DFT results

Compound, Space group, Functional, Result
SnGe, F-43m, r²SCAN, solar absorptance αs (opaque) 54 %; luminous transmittance T_lum for a 10 nm thin film 30 %; average interband ε₂ between 800 and 2500 nm 8.0
ordered Ba₀.₅Ca₀.₅AgBi, P3̄m1, r²SCAN+rVV10, solar absorptance αs (opaque) 54 %; luminous transmittance T_lum for a 10 nm thin film 20 %; hyperbolic bandwidth 0.00 eV; average interband ε₂ between 800 and 2500 nm 6.9
Cu2ZnGeTe3S, Cm, r²SCAN+rVV10, solar absorptance αs (opaque) 67 %; luminous transmittance T_lum for a 10 nm thin film 54 %; hyperbolic bandwidth 0.00 eV; average interband ε₂ between 800 and 2500 nm 6.1